Simulation summary

[PBEsol+DMFT] MgAlFe₂Ni₄C₂ (I4/mmm): electronic heat capacity coefficient γ = 23.32 mJ/(mol K²)
[PBEsol+DMFT] ErZrCo2 (Fm-3m), +1.5% biaxial strain in the (110) plane: electronic heat capacity coefficient γ = 16.096 mJ/(mol K²)
[PBEsol+DMFT] Mn₂Fe₃Co₅ (P4/mmm): electronic heat capacity coefficient γ = 94.61 mJ/(mol K²)
[r2SCAN+rVV10] Si₂₄.₂Ca₁₈.₂O₃₉.₈N₁₇.₉ glass (remark: a learned potential made the glass): vibrational entropy at 300 K = 1.91 k_B per atom, zero-point energy = 89.0 meV/atom
[DFT (r2SCAN)] glassy Co-B-Ti (20 at.% B and 19 at.% Ti, balance Co) (remark: a learned potential made the glass): vibrational entropy at 300 K = 2.99 k_B per atom, zero-point energy = 49.2 meV/atom
[DFT (r2SCAN)] AgIn₆Ga₃ (P2₁/c): cohesive energy = 2.55 eV/atom, states at Fermi level = 0.39 per eV per atom, unenhanced Sommerfeld coefficient = 9.1 mJ/(mol K²), density = 7.13 g/cm³
[PBEsol+DMFT] MoVFeAl (P4mm), on the lattice of MoMnFeAl: electronic heat capacity coefficient γ = 38.296 mJ/(mol K²)
[DFT (r2SCAN)] NaNbO3 (R3c): vibrational entropy (50 K) = 5.0 J/(mol K), vibrational entropy (100 K) = 23.5 J/(mol K), vibrational entropy (200 K) = 67.0 J/(mol K), vibrational entropy (298 K) = 102.5 J/(mol K), vibrational entropy (600 K) = 178.5 J/(mol K), vibrational entropy (1000 K) = 239.5 J/(mol K) [experimental value: NaNbO3 (rhombic, Pbcm): standard entropy = 117 J/(mol K) (298 K)]
[DFT (r2SCAN)] NbGe₂ (I4/mmm): lowest optical phonon at the zone centre (negative if imaginary) = 158.5 cm⁻¹, mean linear thermal expansion coefficient at 300 K = 9.796 10⁻⁶/K, thermal expansion coefficient across the c axis at 300 K = 9.902 10⁻⁶/K, thermal expansion coefficient along the c axis at 300 K = 9.582 10⁻⁶/K, mean Grüneisen parameter at 300 K = 1.842, heat capacity at constant pressure at 300 K = 72.33 J/(mol K)
[PBEsol+DMFT] Mn₄Si₃Ge (R3): electronic heat capacity coefficient γ = 48.072 mJ/(mol K²)
[DFT (r2SCAN)] Pt₉CuSb₂ (P4/mmm): energy above hull = 48 meV/atom, cohesive energy = 5.19 eV/atom, states at Fermi level = 0.50 per eV per atom, unenhanced Sommerfeld coefficient = 14.2 mJ/(mol K²), density = 17.97 g/cm³, formation energy with spin-orbit coupling = -0.143 eV/atom
[r2SCAN+U+rVV10] K₃Ag₂MnBr₉ (P3̄m1): energy above hull = 40 meV/atom, states at Fermi level = 0.26 per eV per atom, unenhanced Sommerfeld coefficient = 9.2 mJ/(mol K²), density = 4.12 g/cm³
[PBEsol+DMFT] WZrTiSe6 (Cm): electronic heat capacity coefficient γ = 12.312 mJ/(mol K²)
[DFT (r2SCAN)] La₆Ir₃Ag (P2₁/m): energy above hull = 8 meV/atom, cohesive energy = 5.44 eV/atom, states at Fermi level = 0.65 per eV per atom, unenhanced Sommerfeld coefficient = 15.2 mJ/(mol K²), density = 8.31 g/cm³, formation energy with spin-orbit coupling = -0.630 eV/atom
[DFT (r2SCAN)] Cr₄Mn (C2/m): energy above hull = 48 meV/atom, cohesive energy = 3.39 eV/atom, states at Fermi level = 0.76 per eV per atom, unenhanced Sommerfeld coefficient = 8.95 mJ/(mol K²), density = 6.48 g/cm³
[DFT (r2SCAN)] Cu₁₁Sb₃:Pt,In (11 Pt_Cu per 22 Cu sites, 2 In_Sb per 6 Sb sites): volume change on forming from the elements = -10.2 %, heat of formation = -0.206 eV/atom, energy above competing phases = 0.11 eV/atom
[DFT (r2SCAN)] Zr₃PdPtAuZn₃ (P6̄): energy above hull = 7 meV/atom, cohesive energy = 4.55 eV/atom, states at Fermi level = 0.65 per eV per atom, unenhanced Sommerfeld coefficient = 13.77 mJ/(mol K²), density = 10.17 g/cm³, formation energy with spin-orbit coupling = -0.702 eV/atom
[PBEsol+DMFT] Fe2S3 (R-3): electronic heat capacity coefficient γ = 25.960 mJ/(mol K²)
[PBEsol+DMFT] V₂CrB₆ (P6/mmm): electronic heat capacity coefficient γ = 16.515 mJ/(mol K²)
[DFT (r2SCAN)] Ca2AgAl (P4/mmm): energy above hull = 70 meV/atom, cohesive energy = 2.89 eV/atom, states at Fermi level = 0.60 per eV per atom, unenhanced Sommerfeld coefficient = 5.64 mJ/(mol K²), density = 3.52 g/cm³
[DFT (r2SCAN)] Mg2Au3Zn4 (C2/m): energy above hull = 62 meV/atom, cohesive energy = 2.47 eV/atom, states at Fermi level = 0.20 per eV per atom, unenhanced Sommerfeld coefficient = 4.32 mJ/(mol K²), density = 10.46 g/cm³, formation energy with spin-orbit coupling = -0.310 eV/atom
[PET-MAD, harmonic, on a structure that the potential relaxed and DFT didn't] Au2SnO4 (Amm2): ratio of the lowest phonon gap's upper edge to its lower (1 if there is no gap) by a learned potential = 1.12, zero-point energy by a learned potential = 61.7 meV per atom, vibrational entropy at 298 K by a learned potential = 168.7 J/(mol K)
[DFT (r2SCAN)] WPd₃Cu₂ (P4/mmm): energy above hull = 45 meV/atom, cohesive energy = 4.73 eV/atom, states at Fermi level = 0.57 per eV per atom, unenhanced Sommerfeld coefficient = 7.98 mJ/(mol K²), density = 12.6 g/cm³, formation energy with spin-orbit coupling = -0.052 eV/atom
[DFT (r2SCAN)] La₂Au₂Ge₃ (Cmcm): energy above hull = 55 meV/atom, cohesive energy = 4.55 eV/atom, states at Fermi level = 0.25 per eV per atom, unenhanced Sommerfeld coefficient = 4.20 mJ/(mol K²), density = 9.42 g/cm³, formation energy with spin-orbit coupling = -0.790 eV/atom